Simulation summary

PET-OMat-S (machine-learned potential) run on Ba2Ag3In6 (space group P31m, No. 157), neutral antisite In on the Ba sublattice (InBa), relative to the pure elements, supercell of 33 atoms finished: defect formation enthalpy ΔH_f = 1.83 eV
r2SCAN+rVV10 run on MgIn2Se4 (space group P-1, No. 2) finished: mean Bader charge on magnesium atoms = 1.66 e, mean Bader charge on indium atoms = 1.17 e, mean Bader charge on selenium atoms = -1.00 e
r²SCAN run on AgCu2F4 (space group C2/c, No. 15) finished: relative change in magnetic moment per unit volumetric strain, (dM/M)/(dV/V) = 0.03, modulus of hydrostatic compression = 48.8 GPa
r2SCAN+rVV10 shifted to the HSE06 gap run on antifluorite K2Te finished: absorption threshold for vertical transitions at α = 10 μm⁻¹ = 3.70 eV, coefficient of direct absorption for 589 nm light = 0.00 per μm, limiting efficiency of a 0.5-micrometre-thick solar cell based on the direct absorption spectrum = 3.8 %
r²SCAN run on Mg4IrPt2 (space group R-3m, No. 166) finished: 5d orbital population per Ir atom (occupied states) = 8.7, occupied Ir 5d band center relative to the Fermi level = -1.95 eV, 5d orbital population per Pt atom (occupied states) = 9.5, occupied Pt 5d band center relative to the Fermi level = -3.12 eV
r2SCAN+rVV10 run on SrCa3O4 (space group Pm-3m, No. 221) finished: net spin moment = 0.00 μB per atom
r²SCAN run on ZnNbO3F (space group C2/m, No. 12), (001) surface, O-terminated, with O and ZnNbF beneath, from the bulk band edges finished: VBM depth below vacuum = 7.12 eV
PET-MAD-S 1.6 (machine-learned potential) run on Li2CdGeS4 (space group I-42m, No. 121) finished: formation energy = -1.02 eV/atom
r²SCAN run on Na3U2VSe6 (space group C2/m) finished: b-axis electron effective mass = 4.4 m₀, electron effective mass at 8° from the normal to the bc plane = 9.2 m₀, m_e* at 8° from c = 39 m₀
r2SCAN+U run on Bi12VO20 (space group I23, No. 197) finished: average volume per atom = 16.3 Å³ per atom
r²SCAN run on Sr3Ag2Sn (space group Cmmm, No. 65), Sn-119 Moessbauer spectrometry finished: Sn isomer shift relative to CaSnO3 or SnO2 = 2.11 mm/s, tin quadrupole splitting Δ = -1.00 mm/s, EFG tensor eigenvalue V_zz for Sn = 12.1 ×10²¹ V/m², Sn-site field-gradient asymmetry parameter = 0.05
r²SCAN run on Sr2MgSn8 (space group P4/mmm, No. 123) finished: Sr 4d projected DOS at the Fermi level (states/eV per Sr atom) = 0.32, Sn 5s projected DOS at the Fermi level (states/eV per Sn atom) = 0.087, Sn 5p projected DOS at the Fermi level (states/eV per Sn atom) = 0.56
r²SCAN run on La3GdO4Br4 (space group P4mm) finished: energy above the ground-state hull = 13 meV/atom, cohesive energy E_c = 5.96 eV/atom, calculated density = 6.03 g cm⁻³
r2SCAN+U+rVV10 run on Fe7Te2I10 (space group C2/m) finished: net magnetization μ₀M with unconstrained spin directions = 0.00 T, resultant moment per magnetic site with spin orientations relaxed = 0.00 μ_B
DFT-LDA run on Mg2Hg4TeSSe4 (space group C2/m, No. 12) (remark: doubtful: the cell isn't fully relaxed) finished: average DOS within approximately ±0.4 eV of the Fermi level = 0.331 states/eV per atom
r²SCAN run on Ba3InGaSn2 (space group Imm2, No. 44), (101) surface, Ga-terminated, with In beneath and, on the other side, Ba-terminated, with Sn, Ba, Sn, Ba and In beneath finished: average surface energy of the two slab faces = 0.69 J/m^2, average of the principal surface stresses (mean of both faces, tension positive) = 0.7 N/m
r²SCAN run on Ge2MoN4 (space group P63/mmc, No. 194) finished: elastic shear modulus = 72 GPa, Young modulus = 174 GPa
r²SCAN run on α-quartz SiO2 finished: average linear thermal expansion coefficient at 1000 K = 10.7 ×10⁻⁶ K⁻¹, average linear thermal expansion coefficient at 1300 K = 10.9 ×10⁻⁶ K⁻¹
HSE run on ScAuO2 (space group R-3m, No. 166) finished: formation energy = -2.36 eV/atom
r2SCAN+rVV10 with HSE06 band edges run on Cu(001) on Nb2O5(111) (B-type pentoxide structure) finished: electron Schottky barrier = 0.47 eV
r2SCAN+rVV10 run on SnB2O3F2 (space group P31m, No. 157), 2D slab, thickness 1 layer finished: cleavage energy E_cl = 1.09 J/m^2
r2SCAN+rVV10 run on CuInI4 (space group I-4, No. 82) finished: mean Bader charge on copper atoms = 0.39 e, mean Bader charge on indium atoms = 1.12 e, mean Bader charge on iodine atoms = -0.38 e
BEEF-vdW run on rhombohedral graphite (C), under +2.25% shear between [1-100] and [11-20] finished: frequency of the lowest Γ-point optical mode (negative values denote imaginary frequencies) = 859.5 cm⁻¹
GGA-PBEsol run on BaSrCa2I8 (space group Immm) finished: computed band-gap energy = 3.32 eV
r²SCAN run on ZrTiGe (space group P-62m, No. 189) finished: average volume per atom = 18.1 Å³ per atom
r2SCAN+rVV10 with HSE06 band edges run on Ta3N5(001)/As2Te3(100) interface finished: valence band offset of Ta3N5 with respect to As2Te3 = -0.27 eV, conduction band offset of Ta3N5 with respect to As2Te3 = 1.30 eV
GGA-PBEsol run on Ba3ScMn2O9 (space group P-3m1, No. 164) finished: average volume per atom = 12.2 Å³ per atom
r²SCAN run on CuGa3P2Se2 (space group P-4m2), at 600 K finished: a-axis lattice thermal conductivity of a single 100 nm grain = 3.2 W/m·K, lattice thermal conductivity κ_L of an individual 100 nm crystallite along the b axis = 3.2 W/m·K, lattice contribution to the thermal conductivity along c within one grain of size 100 nm = 1.5 W/m·K
r2SCAN+rVV10 run on glassy C83H17 (density 1.867 g/cm³) (remark: a learned potential made the glass; this method failed its lab check; its conductivities tend to be low) finished: thermal conductivity (Allen-Feldman, 300 K) = 1.29 W/m·K, thermal diffusivity coefficient at 300 K = 0.820 mm²/s
r2SCAN+rVV10 run on P3221 SiO2(10-10) on P4/mmm Ca3BN3(110) finished: shortest nearest-neighbor distance across the interface = 1.51 Å
r²SCAN run on Y2WCoSi2C (space group Cm, No. 8) finished: unscreened plasma frequency = 2.50 eV, Fermi velocity v_F (rms) = 2.58 ×10⁵ m/s, ρλ = 21.7 ×10⁻¹⁶ Ω m², minimum plasma frequency = 2.28 eV, Drude plasma energy (maximum over directions) = 2.69 eV, resistivity × MFP along the best axis = 19.6 ×10⁻¹⁶ Ω m²
HSE run on Na2AlRh2O6 (space group C2/m, No. 12) finished: magnitude of the largest Rh magnetic moment within atomic spheres = 0.32 μ_B, magnitude of the largest O magnetic moment within atomic spheres = 0.10 μ_B